Calculated properties

Calculations on rhombohedral Li4Pd3Si [R32] with r2SCAN yield a cell volume (hexagonal axes, 48 atoms) of 693.6 Å³.